Simulation summary

r²SCAN predicts that PtSc₆Se₅ (space group C2/m, No. 12) has a calculated band gap of 0.00 eV.
r²SCAN gives Ba₂Pd₆GeAs (space group R-3m, No. 166) a calculated band gap of 0.00 eV.